Calculated properties

La5Ni2 (space group C2/c) by r2SCAN => Vzz at the Ni nucleus 5.84 ×10²¹ V/m², η of the EFG at Ni 0.56, Ni quadrupolar coupling constant CQ (absolute value) 22.9 MHz, highest zero-field quadrupole resonance frequency of the Ni nuclei 12.0 MHz
Pd15AgSn4 (space group P4/mmm) by r2SCAN => Vzz at the Ag nucleus 0.61 ×10²¹ V/m², η of the EFG at Ag 0.00
K3TlAs2 (space group Ibam) by r2SCAN+rVV10 => Vzz at the Tl nucleus 1.65 ×10²¹ V/m², η of the EFG at Tl 0.88, Vzz at the As nucleus -21.2 ×10²¹ V/m², η of the EFG at As 0.11, As quadrupolar coupling constant CQ (absolute value) 160 MHz, highest zero-field quadrupole resonance frequency of the As nuclei 80.0 MHz
ZnPd8Mn2 (space group C2/m, No. 12) by r2SCAN => Vzz at the Mn nucleus -1.21 ×10²¹ V/m², η of the EFG at Mn 0.25, Mn quadrupolar coupling constant CQ (absolute value) 9.67 MHz, highest zero-field quadrupole resonance frequency of the Mn nuclei 2.87 MHz, Vzz at the Zn nucleus -0.99 ×10²¹ V/m², η of the EFG at Zn 0.59
V2CrS6 (space group P2/c, No. 13) by r2SCAN+rVV10 => Vzz at the Cr nucleus -2.97 ×10²¹ V/m², η of the EFG at Cr 0.98, Cr quadrupolar coupling constant CQ (absolute value) 10.8 MHz, highest zero-field quadrupole resonance frequency of the Cr nuclei 6.19 MHz, Vzz at the V nucleus -4.12 ×10²¹ V/m², η of the EFG at V 0.85
YCsS4 (space group P4/nbm, No. 125) by r2SCAN+rVV10 => Vzz at the S nucleus 25.7 ×10²¹ V/m², η of the EFG at S 0.05, S quadrupolar coupling constant CQ (absolute value) 43.2 MHz, highest zero-field quadrupole resonance frequency of the S nuclei 21.6 MHz
PdNi3Ti2ZrAs4 (space group Pm, No. 6) by r2SCAN => Vzz at the Zr nucleus 5.04 ×10²¹ V/m², η of the EFG at Zr 0.81, Zr quadrupolar coupling constant CQ (absolute value) 21.5 MHz, highest zero-field quadrupole resonance frequency of the Zr nuclei 5.86 MHz
Al9Hf2Li (space group P4/mmm, No. 123) by r2SCAN => Vzz at the Li nucleus 0.07 ×10²¹ V/m², η of the EFG at Li 0.00, Li quadrupolar coupling constant CQ (absolute value) 0.069 MHz, highest zero-field quadrupole resonance frequency of the Li nuclei 0.035 MHz, Vzz at the Hf nucleus -2.78 ×10²¹ V/m², η of the EFG at Hf 0.00